DFT results

compound	space group	functional	remark	magnetic moment [μB per formula unit]
Zn5Mn	Cmmm	LDA+SOC	other calculations of this phase find no net moment	2.54
CrFeCuO4	P4_122	r2SCAN+U	-	5.50